Simulation summary

With PET-OMat-S (machine-learned potential), we obtain for Au₃GaTe₄ (I4̄2m) a unit cell volume of 493.8 Å³ and a number of formula units Z of 2. With PET-MAD-S 1.6+D3(BJ) (machine-learned potential), we obtain for sellaite (MgF₂) a unit cell volume (Z = 2) of 64.16 Å³. With revM06, we obtain for Cs₃TaTe₂Po₂ (Fmm2) a unit cell volume of 1573 Å³ and a number of atoms in the cell of 32. With r2SCAN meta-GGA, we obtain for SnNbSe₂ (R3̄m) a unit cell volume (hexagonal axes) of 287.0 Å³ and a number of atoms in the cell of 12. Calculations on Sr4Ni6WO16 (Fmm2) with PBE+U yield a unit cell volume of 1889 Å³, a number of atoms in the cell of 108 and a volume per atom of 17.49 Å³. With r2SCAN meta-GGA, we obtain for Ce2SiS5 (P21/c) a unit cell volume (Z = 4) of 736.3 Å³ and a volume per atom of 23.01 Å³. With EAM (force field), we obtain for Fe₂CoPd₈ (C2/m) a unit cell volume (22 atoms) of 306.2 Å³. With DFT (PBEsol), we obtain for NaBiO₃ (R3̄c) a unit cell volume (hexagonal axes, 30 atoms) of 399.7 Å³. With r2SCAN meta-GGA, we obtain for ScTiNi₄Al₂ (P4/mmm) a unit cell volume (Z = 1) of 104.2 Å³. With MACE-MPA-0 (machine-learned potential), we obtain for Li3Zn (Fm-3m) a unit cell volume of 266.7 Å³, a number of atoms in the cell of 16 and a volume per atom of 16.67 Å³. With r2SCAN meta-GGA, we obtain for TiCo₂Hg (Fm3̄m) a unit cell volume of 217.9 Å³ and a number of formula units Z of 4. Calculations on CaPd₂Zn₂ (I4/mmm) with PET-OMat-S (machine-learned potential) yield a unit cell volume of 192.6 Å³ and a number of atoms in the cell of 10.